Calculated properties

Measurements on LaNbO4 (C2/c) find a bulk modulus of 111 GPa. Within DFT-r2SCAN, LaNbO4 [P2/c] is found to have a bulk modulus of 144 GPa.
Within DFT-r2SCAN, hexagonal Pd6Ge2Si [P-62m] is found to have a bulk modulus of 176 GPa.
Within DFT-r2SCAN, cubic Zr6Co16Si7 [Fm-3m] is found to have a bulk modulus of 194 GPa.
In the lab, Li2O (Fm-3m) shows a bulk modulus of 90 GPa (anti-fluorite). Within DFT-r2SCAN, antifluorite Li2O is found to have a bulk modulus of 87 GPa.
6H-RbMgH3 was studied in DFT-r2SCAN, where its bulk modulus equals 32 GPa.
monoclinic CuGeF6 [P2_1/c] was studied in DFT-r2SCAN, where its bulk modulus equals 50 GPa.
Within PET-MAD-S 1.6 (machine-learned potential), tetragonal KNaTe [P4/nmm] is found to have a bulk modulus of 18 GPa.
Within DFT-r2SCAN, MnFeCo2 [Imm2] is found to have a bulk modulus of 173 GPa.
La5GaSe8 [I-4] was studied in r2SCAN+rVV10, where its bulk modulus equals 63 GPa.
Within MACE-MPA-0 (machine-learned potential), orthorhombic SrCuCo2F8 [Cmmm] is found to have a bulk modulus of 60 GPa.
Within DFT-r2SCAN, orthorhombic Zr3CAs [Cmcm] is found to have a bulk modulus of 158 GPa.
Within r2SCAN+rVV10, LuOBr [P4/nmm] is found to have a bulk modulus of 43 GPa.